Simulation summary

## AcInO3 in R3c
DFT (r2SCAN) results
unit cell volume (hexagonal axes): 440.4 Å³
number of formula units Z: 6
volume per atom: 14.68 Å³

## Hf6CuAg5 in Cmm2
DFT-PBEsol results
volume of the conventional unit cell: 442.6 Å³
number of atoms in the cell: 24
volume per atom: 18.44 Å³

## TaCoNiAl in F-43m
DFT (r2SCAN) results
unit cell volume (16 atoms): 206.7 Å³

## FeAl3B6O15 in R3
PBE+U results
unit cell volume (hexagonal axes, Z = 3): 784.5 Å³